First-principles data

Task: estimate the PBE result for orthorhombic Sr4Fe5P5 (Cmcm, orthorhombic) (remark: another spin order may be lower).
Answer: total spin moment 10.91 μB/formula unit

Q: What does r²SCAN give for orthorhombic RbLiIBr (Cmcm, orthorhombic)?
A: The magnetic moment per formula unit is 0.00 μB.

Task: estimate the PBE result for hexagonal TaOs3 (P63/mmc, hexagonal).
Answer: magnetic moment per formula unit 0.00 μB

Task: estimate the PBEsol result for orthorhombic Sr4FePtO8 (Cmmm, orthorhombic) (remark: other calculations of this phase find no net moment).
Answer: magnetic moment per formula unit 3.97 μB

Task: estimate the r²SCAN+U result for monoclinic BaCuFeF6 (P21/c, monoclinic) (remark: the magnetic order is undecided).
Answer: net moment per formula unit 5.00 μB

Q: What does PBE give for cubic MnFeCoAs (F-43m, cubic)?
A: The total spin moment is 5.0 μB/formula unit.

Q: What does PBEsol give for RaThHg2Tl2 (P-6m2)?
A: The magnetic moment is 0.00 μB/formula unit.

Q: What does HSE06 give for monoclinic Y2O3?
A: The net magnetic moment per f.u. is 0.00 μ_B.

Task: estimate the r²SCAN+rVV10 result for tetragonal Mg2HgCdTe4 (I-42m, tetragonal).
Answer: total spin moment 0.00 μB/formula unit

Task: estimate the r²SCAN result for WRh3 (P63/mmc).
Answer: total magnetic moment 0.00 μB per formula unit

Q: What does r²SCAN+rVV10 give for orthorhombic AgF2 (Cmce, orthorhombic)?
A: The magnetic moment per formula unit is 0.00 μB.

Q: What does r²SCAN+SOC give for Heusler TiCo2Al (Fm-3m)?
A: The total spin moment is 1.0 μB/formula unit.

Task: estimate the HSE06 result for orthorhombic HfMoTi2O8 (Cmmm, orthorhombic) (remark: another spin order may be lower).
Answer: magnetic moment 2.00 μB/formula unit

Q: What does OFR2 give for rhombohedral ScVO3 (R3c, rhombohedral) (remark: another spin order may be lower)?
A: The magnetic moment per formula unit is 2.0 μB.

Q: What does r²SCAN+rVV10 give for orthorhombic Rh2SnAs (Pmn21, orthorhombic)?
A: The magnetic moment is 0.00 μB/formula unit.

Q: What does r²SCAN give for orthorhombic SrCaMoTe4 (Pbam, orthorhombic)?
A: The magnetic moment per formula unit is 2.16 μB.

Q: What does PBEsol+SOC give for NaCl-type UBi (remark: another spin order may be lower)?
A: The total spin moment is 2.30 μB per formula unit.

Task: estimate the r²SCAN result for orthorhombic BaCoO3 (P212121, orthorhombic).
Answer: magnetic moment 0.00 μB per formula unit

Task: estimate the PBEsol result for orthorhombic HfTi2VO8 (Cmmm, orthorhombic) (remark: another spin order may be lower).
Answer: magnetic moment per formula unit 1.00 μB

Task: estimate the r²SCAN result for orthorhombic SrEuZr2O6 (Cmmm, orthorhombic) (remark: the magnetic order is undecided).
Answer: magnetic moment per formula unit 0.00 μB

Q: What does r²SCAN give for orthorhombic CrAlB (Cmcm, orthorhombic)?
A: The magnetic moment is 0.00 μB per formula unit.

Task: estimate the HSE06 result for rhombohedral InBiFe2O6 (R3, rhombohedral).
Answer: magnetic moment 0.00 μB/formula unit

Q: What does r²SCAN give for ilmenite-type ZnSiO3 (R-3, rhombohedral)?
A: The net magnetic moment per f.u. is 0.00 μ_B.

Task: estimate the r²SCAN+rVV10 result for tetragonal Li3BiS3 (P4/nmm, tetragonal).
Answer: magnetic moment 0.00 μB per formula unit

Task: estimate the r²SCAN result for CaAlB4 (Cmmm).
Answer: net moment per formula unit 0.00 μB

Task: estimate the r²SCAN result for tetragonal CoNi2Zn (P4/mmm, tetragonal) (remark: other calculations of this phase find no net moment).
Answer: magnetic moment 2.84 μB per formula unit

Q: What does r²SCAN give for rhombohedral Sr2NBr (R-3m, rhombohedral)?
A: The total magnetic moment per formula unit is 0.00 μB.

Q: What does PBEsol give for hexagonal Ti4SiP3 (P-6m2, hexagonal)?
A: The net magnetic moment per f.u. is 0.00 μ_B.

Task: estimate the r²SCAN result for Na2GaAlSi2O8 (P-4).
Answer: net magnetic moment 0.00 μB/formula unit

Task: estimate the r²SCAN+U result for Ca4Ti4O11 (Pm).
Answer: magnetic moment 0.00 μB/formula unit

Task: estimate the r²SCAN result for NbOCl3 (Ama2).
Answer: total magnetic moment 0.00 μB/formula unit

Q: What does r²SCAN give for tetragonal Fe4CoGa (P4/mmm, tetragonal)?
A: The total magnetic moment per formula unit is 12.2 μB.